Calculated properties

Ni<sub>3</sub>Ga<sub>7</sub> with iron occupying 2 out of 6 nickel sites and antimony occupying 7 out of 14 gallium sites by DFT-r2SCAN (remark: it fails the test of stability) -> excess volume relative to the pure elements -14.5 %, formation energy (E<sub>form</sub>) 0.00901 eV/atom, reaction energy for formation from competing phases 0.27 eV/atom
Ni<sub>3</sub>Sn<sub>4</sub> with cobalt occupying 3 out of 9 nickel sites and indium occupying 1 out of 12 tin sites by DFT-r2SCAN -> excess volume relative to the pure elements -11.6 %, formation energy (E<sub>form</sub>) -0.163 eV/atom, reaction energy for formation from competing phases 0.0047 eV/atom
Ag<sub>3</sub>In with 2 of 5 In atoms replaced by Pb by DFT-r2SCAN -> excess volume relative to the pure elements -4.90 %, formation energy (E<sub>form</sub>) 0.0193 eV/atom, reaction energy for formation from competing phases 0.047 eV/atom
Ag<sub>3</sub>In with nickel occupying 5 out of 15 silver sites and antimony occupying 2 out of 5 indium sites by DFT-r2SCAN (remark: it fails the test of stability) -> excess volume relative to the pure elements -9.48 %, formation energy (E<sub>form</sub>) 0.0418 eV/atom, reaction energy for formation from competing phases 0.16 eV/atom
Cu<sub>6</sub>Sn<sub>5</sub> with 6 of 12 Cu atoms replaced by Co by DFT-r2SCAN -> excess volume relative to the pure elements -10.56 %, formation energy (E<sub>form</sub>) -0.0321 eV/atom, reaction energy for formation from competing phases 0.0005 eV/atom
AuSn<sub>4</sub> with 2 of 4 Au atoms replaced by Zn by DFT-r2SCAN -> excess volume relative to the pure elements 0.664 %, formation energy (E<sub>form</sub>) 0.00192 eV/atom, reaction energy for formation from competing phases 0.060 eV/atom
Ag<sub>9</sub>In<sub>4</sub>(s) by DFT-r2SCAN -> excess volume relative to the pure elements -6.21 %, formation energy (E<sub>form</sub>) -70.3 kJ/mol, reaction energy for formation from competing phases -18 kJ/mol, Young's modulus (Y) 99.8 GPa, bulk modulus 88 GPa, G 38 GPa
Au<sub>5</sub>Sn with zinc occupying 10 out of 20 gold sites and aluminum occupying 1 out of 4 tin sites by DFT-r2SCAN (remark: it fails the test of stability) -> excess volume relative to the pure elements 2.95 %, formation energy (E<sub>form</sub>) -0.1585 eV/atom, reaction energy for formation from competing phases 0.0625 eV/atom
Cu<sub>3</sub>Al with 4 of 18 Cu atoms replaced by Au by DFT-r2SCAN -> excess volume relative to the pure elements -3.44 %, formation energy (E<sub>form</sub>) -0.225 eV/atom, reaction energy for formation from competing phases -0.0090 eV/atom
PdIn(s) by DFT-r2SCAN -> excess volume relative to the pure elements -15.4 %, formation energy (E<sub>form</sub>) -110.6 kJ/mol, reaction energy for formation from competing phases 0.132 kJ/mol
AuSn<sub>4</sub> with copper occupying 2 out of 4 gold sites and lead occupying 5 out of 16 tin sites by DFT-r2SCAN -> excess volume relative to the pure elements 0.442 %, formation energy (E<sub>form</sub>) -0.00893 eV/atom, reaction energy for formation from competing phases 0.053 eV/atom
Pd<sub>2</sub>Al with 2 of 8 Al atoms replaced by Sb by DFT-r2SCAN -> excess volume relative to the pure elements -9.02 %, formation energy (E<sub>form</sub>) -0.738 eV/atom, reaction energy for formation from competing phases 0.0046 eV/atom